Simulation summary

r2SCAN gives Al5 Au1 Ca1 Pt1 [Imm2] a ρλ product along the least favorable axis of 18.5 ×10⁻¹⁶ Ω m².

r2SCAN predicts that In1 Sc1 Ti1 Zr1 [P4/nmm] has a shear modulus μ of 42.3 GPa, a Young's modulus (Y) of 109 GPa, a Poisson's coefficient ν of 0.28, a volumetric mass density of 5.84 g/cm^3, a bulk modulus of elasticity of 83.1 GPa and a universal anisotropy index (5G_V/G_R + K_V/K_R − 6) of 1.0.

r2SCAN gives Ag4 Al7 [C2/m] a per-atom electron population of the occupied Ag(4d) states of 9.8, an occupied Ag 4d band center relative to the Fermi level of -5.71 eV, a per-atom electron population of the occupied Al(3p) states of 2.2 and an occupied Al 3p band center relative to the Fermi level of -4.34 eV.

r²SCAN+rVV10 predicts that Bi2 Hg1 K2 Rb2 [R-3m] has an absolute value of eQV_zz/h at the potassium nucleus of 1.28 MHz, a highest nuclear quadrupole resonance frequency of potassium of 0.639 MHz, an EFG V_zz (Bi) of 59.0 ×10²¹ V/m², an EFG asymmetry (Bi) of 0.00, an absolute value of eQV_zz/h at the bismuth nucleus of 602 MHz and a highest nuclear quadrupole resonance frequency of bismuth of 100 MHz.

r²SCAN+rVV10 predicts that amorphous titanium hafnium oxide (Hf/(Ti+Hf) = 0.12) (remark: a learned potential made the glass) has a dielectric constant (electronic part) of 5.47 and a static dielectric constant κ of 28.2.

r2SCAN predicts that BaRuIn2Ga [P4/mmm] has an EFG V_zz (Ba) of -0.76 ×10²¹ V/m², an EFG asymmetry (Ba) of 0.00, an absolute value of eQV_zz/h at the barium nucleus of 4.34 MHz, a highest nuclear quadrupole resonance frequency of barium of 2.17 MHz, an EFG V_zz (Ru) of -0.43 ×10²¹ V/m² and an EFG asymmetry (Ru) of 0.00.

r2SCAN gives Ba2Pd3InGa4 [P-4m2] a real part of the dielectric constant at a wavelength of 633 nm of -8.1 and an ε_2 at 633 nm of 16.

r²SCAN+U predicts that Ba4MnTaO8 [Cmmm] (remark: has imaginary modes) has a largest imaginary phonon frequency of -73 1/cm and a highest lattice vibrational frequency of 765 1/cm.